When AuF [P2_1/m] is calculated with r²SCAN + SOC (remark: The undoped crystal's own electrons and holes change the coefficient by 10 μV/K or more up to 10²⁰ per cm³ at 300 K, up to 10²⁰ at 600 K and up to 10²⁰ at 900 K, and the second set's often at heavier doping and lower temperature too. Those values hang on the overlap, and on giving electrons and holes the same relaxation time. r2SCAN can close a real gap. HSE06 gives these bands a gap of 0.23 eV), the intrinsic S at room temperature along the principal axis with the smallest σ is -188 μV/K, the intrinsic S at T = 600 K along the principal axis with the smallest σ is -232 μV/K and the intrinsic S at T = 900 K along the principal axis with the smallest σ is -246 μV/K. When delafossite AgInO2 [R-3m] is calculated with r²SCAN + SOC (remark: The undoped crystal's own electrons and holes change the coefficient by 10 μV/K or more up to 10¹⁸ per cm³ at 600 K and up to 10¹⁹ at 900 K, and the second set's often at heavier doping and lower temperature too. Those values, of which some even have their sign reversed, hang on the gap, and on giving electrons and holes the same relaxation time. r2SCAN usually makes a gap too narrow. HSE06 gives these bands a gap of 1.61 eV), the undoped Seebeck coefficient at 600 K is -306 μV/K and the undoped Seebeck coefficient at 900 K is -197 μV/K. We ran HSE06 + SOC on Hf2ZrSe6 [C2/m] and found that its undoped Seebeck coefficient at 600 K is 10 μV/K and its undoped Seebeck coefficient at 900 K is -27 μV/K. We ran r²SCAN + SOC on SrGa2As2 [P2/m] (remark: The undoped crystal's own electrons and holes change the coefficient by 10 μV/K or more up to 10¹⁹ per cm³ at 900 K, and the second set's often at heavier doping and lower temperature too. Those values hang on the gap, and on giving electrons and holes the same relaxation time. r2SCAN usually makes a gap too narrow. HSE06 gives these bands a gap of 0.83 eV) and found that its undoped Seebeck coefficient at room temperature is -422 μV/K, its undoped Seebeck coefficient at 600 K is -222 μV/K and its undoped Seebeck coefficient at 900 K is -141 μV/K.